Computed values

Formula  Space group  Method  Result  lab value
SnZnSr  P6₃/mmc  r2SCAN  calculated density 5.330 g/cc; nearest-neighbor distance averaged over all atoms 2.946 Å; a-axis length 4.607 Å; unit-cell parameter c 9.209 Å; mean distance d_avg of the 12 nearest atoms from the Sr site 3.518 Å  -
Sn₄MgSe₅  C2/m  HSE06  calculated density 5.671 g/cc; nearest-neighbor distance averaged over all atoms 2.846 Å; a-axis length 13.95 Å; lattice constant b 4.184 Å; unit-cell parameter c 10.31 Å; conventional unit cell angle β 119.6 °  -
RhAs₂  P2₁/c  r2SCAN  calculated density 8.00 g/cc; ΔE vs. competing phases -64 meV/atom; cohesive energy 4.28 eV atom⁻¹  density = 8.15 g/cm³ (arsenopyrite, 298 K)
SnMg₃Te₄  R3̄m  r2SCAN  calculated density 5.212 g/cc; nearest-neighbor distance averaged over all atoms 3.011 Å; a-axis length 4.284 Å; unit-cell parameter c 42.22 Å; mean distance d_avg of the 6 nearest atoms from the Mg site 2.995 Å  -